formula  space group  system  functional  remark  result
TiSi2(001) (Fddd)/AgBr(111)  -  -  r2SCAN+rVV10  this method failed a lab check: work of separation  work of separation W_sep 1.35 J/m2
BaCu2SnS4  P3121  at 300 K  DFT (r2SCAN)  -  phonon thermal conductivity along the a axis 1.9 W/m·K; LTC along the b-axis 1.9 W/m·K; c-axis phonon thermal conductivity k_ph 1.8 W/m·K
LiZn(CO3)(OH)  Pmn21  oxygen interstitial (O_i), under the most favorable growth conditions for the defect  r2SCAN with HSE06 band edges  -  formation energy (charge +1, Fermi level at VBM) 1.58 eV; formation energy (charge 0, Fermi level at VBM) 2.83 eV; formation energy (charge -1, Fermi level at VBM) 5.55 eV; formation energy (charge -2, Fermi level at VBM) 8.79 eV
SrCoRuO5  P21/c  -  r2SCAN+U  -  bulk elastic modulus 101 GPa
Ba2Cu3O4F2  I4/mmm  -  r2SCAN shifted to the HSE06 gap  -  long-wavelength refractive index 2.01; ε_inf 4.06; real part of the complex refractive index at 589 nm 2.12; long-wavelength birefringence 0.400; Δn at 589 nm 0.517; direct absorption onset at α = 1 μm⁻¹ 3.51 eV
Zr2PdPt9  P4/mmm  -  DFT (r2SCAN)  -  unscreened Drude plasma energy 4.11 eV; minimum unscreened plasma energy over polarizations 3.00 eV; −ε′/ε″ (633 nm) 0.11; solar-weighted absorptance of an optically thick sample 38 %; light transmittance τ_v of a 10 nm layer 14 %; bandwidth of hyperbolic dispersion 0.00 eV
C12A7 electride (Ca6Al7O16)  -  -  DFT (r2SCAN)  -  Bader volume averaged over Ca sites 14.5 Å^3; Bader volume averaged over Al sites 3.6 Å^3; Bader volume averaged over O sites 19.9 Å^3
Co2Ni8Ge  C2/m  -  DFT (r2SCAN)  -  maximum on-site magnetic moment 2.03 μ_B; μ_0M_s 0.81 T; spin polarization ratio at the Fermi energy (absolute value) 62 %; ferromagnetic stabilization energy relative to the lowest competing magnetic order 12 meV per magnetic atom